Simulation summary

r²SCAN gives Rb3KMg2H8 (P-3m1) an electron DOS effective mass of 1.3 m_e, an effective density of states at the conduction band edge at 300 K of 3.9e+19 per cm³, an energy separation to the next conduction band of 0.32 eV, an effective hole mass of 3.4 m_e, a density of states effective mass of holes of 3.4 m_e and a valence-band effective DOS at 300 K of 1.6e+20 per cm³.
r2SCAN+rVV10 with HSE06 band edges gives P-3m1 Ta2C(10-10) on Pnna BiNbO4(110) (remark: this method failed a lab check: a barrier's change between two metals on one substrate) a barrier height Φ_Bp of 3.54 eV.
rMGGAC predicts that Bi2CN2O2 (P-3m1) has an electron effective mass of 0.70 m_e.
r²SCAN predicts that RhIr2Sn3 (Amm2) has a theoretical density of 11.83 g/cc, an energy above the convex hull of competing phases of 8 meV atom⁻¹, a cohesive energy of 5.24 eV per atom and a Fermi-level density of states of 0.20 per eV per atom.
r²SCAN gives Zr4Zn2In (Cc) an average Zr Bader charge of 0.98 e, an average Zn Bader charge of -1.30 e and an average In Bader charge of -1.33 e.
r2SCAN+rVV10 with HSE06 band edges gives PtSTe/ZrNBr bilayer (remark: unreliable, as it has next to no gap) a conduction band step from ZrNBr to PtSTe of 0.711 eV.
r²SCAN gives Sr2NdCu2GaO7 (Ima2) a Neel point ignoring 4f magnetism of 200 K, a mean-field transition temperature T_MF without 4f moments of 356 K, a paramagnetic Curie temperature θ_p with 4f moments omitted of -317 K, a spin-wave bandwidth of 413 meV and a maximum magnon velocity of 130 km s⁻¹.
r²SCAN gives CaSc5Al3 (P63/mcm) a 3d orbital population per Sc atom (occupied states) of 1.8, a centroid of the occupied Sc 3d PDOS (E_F = 0) of -1.23 eV, a 3p orbital population per Al atom (occupied states) of 2.9 and a centroid of the occupied Al 3p PDOS (E_F = 0) of -1.69 eV.
r2SCAN+rVV10 predicts that C13H12N4O7 (P-1) has a 2p orbital population per N atom (occupied states) of 2.8 and an occupied N 2p band centre relative to the VBM of -6.71 eV.
r2SCAN with HSE06 band edges gives a Mg-site vacancy (V(Mg)) in Mg2InSbN4 (Pmn21) (remark: further charges may be stable) a zero-phonon line energy E_ZPL for capture of an electron by the defect with charge +1 of 1.14 eV and a Franck–Condon shift for electron capture at charge +1 of 0.85 eV.
r²SCAN predicts that AgAuSn6 (R-3) has a free-carrier plasma frequency of 6.78 eV, a root-mean-square Fermi velocity of 10.1 ×10⁵ m/s, a ρλ of 11.5 ×10⁻¹⁶ Ω m², an ω_p,min of 6.68 eV, a maximum plasma energy ħω_p of 7.00 eV and a product of bulk resistivity and mean free path (ρ_0λ) along the optimal axis of 11.4 ×10⁻¹⁶ Ω m².
r2SCAN+rVV10 with HSE06 band edges gives hexagonal La(0001)/hexagonal ZnO(0001)B, coincidence cell 2 (remark: this method failed a lab check: a barrier's change between two metals on one substrate) a barrier height Φ_Bn of -0.438 eV and a barrier height Φ_Bp of 2.96 eV.
r2SCAN+U+rVV10 predicts that HfVBr6 (P-31m) has an energy offset ΔE to the next same-spin valence band of 0.00 eV.
r2SCAN+rVV10 predicts that CsCeFeSe3 (Cmcm) has a net magnetization of 0.50 μ_B/atom.
HSE predicts that eulytine (bismuth orthosilicate) has a net magnetization of 0.00 μ_B/atom.
r²SCAN predicts that CaIn5O8 (F-43m) has a superconducting gap Δ of 2.2 meV, a relative spread of the superconducting gap of 23 %, a superconducting London penetration depth of 100 nm, a coherence length of 31 nm, an electronic specific heat coefficient γ including electron-phonon enhancement of 6.2 mJ/(K² mol of formula units) and a N(E_F) for both spins of 0.09 per eV per atom.